Simulation summary

Crystal; Method; Remark; Result
largely disordered Mo3Ca on an a-ZrO2 substrate, with 7 O/nm² at the interface; r²SCAN; "a learned potential made the glass; this method failed its lab check"; eWF 3.487 eV
Au3Ga on amorphous HfO2; r²SCAN; "a learned potential made the glass; this method failed a lab check: effective work function on HfO₂"; eWF 4.17 eV
crystalline Re on amorphous HfO2 with 7 O/nm² between them; r²SCAN; "a learned potential made the glass; this method failed its lab check"; eWF 4.879 eV
Cu3Co on an a-SiO2 substrate; r²SCAN; a learned potential made the glass; "eWF 4.13 eV; work function of the metal surface exposed by separating the interface 4.32 eV; unrelaxed work of separation 0.529 J m⁻²"
Zr3V on amorphous HfSiO4; r²SCAN; "a learned potential made the glass; this method failed a lab check: effective work function on HfO₂"; eWF 3.880 eV
crystalline V3Al on amorphous ZrO2 with 7 O/nm² between them; r²SCAN; "a learned potential made the glass; this method failed its lab check"; eWF 3.878 eV
Pd3Be on amorphous SiO2; r²SCAN; a learned potential made the glass; "eWF 4.59 eV; work function of the metal surface exposed by separating the interface 4.69 eV; unrelaxed work of separation 0.399 J m⁻²"
Ir3Y on an a-HfO2 substrate; r²SCAN; "a learned potential made the glass; this method failed a lab check: effective work function on HfO₂"; eWF 3.98 eV